Calculated properties

r2SCAN+rVV10 run on KNdS2 in R-3m finished: unit cell volume (hexagonal axes, 12 atoms) = 329.3 Å³
DFT-HSE06 run on AlIn2N2P in Imm2 finished: unit cell volume = 198.3 Å³, number of atoms in the cell = 12
r2SCAN+rVV10 run on La4O4Se3 in Amm2 finished: unit cell volume = 459.8 Å³, number of atoms in the cell = 22
EAM (force field) run on Au5Cu3Ni in Fmm2 finished: unit cell volume (36 atoms) = 530.8 Å³
DFT-r2SCAN run on Ni7Sb in Fm-3m finished: unit cell volume = 371.6 Å³, number of formula units Z = 4
DFT-HSE06 run on ThCu2P2 in P-3m1 finished: unit cell volume (Z = 1) = 91.20 Å³, volume per atom = 18.24 Å³
PET-MAD-S 1.6 (machine-learned potential) run on PdAuSn2 in P-3m1 finished: unit cell volume = 85.58 Å³, number of formula units Z = 1, volume per atom = 21.40 Å³
DFT-r2SCAN run on AuSn3P2 in I4/mmm finished: unit cell volume = 263.2 Å³, number of atoms in the cell = 12, volume per atom = 21.93 Å³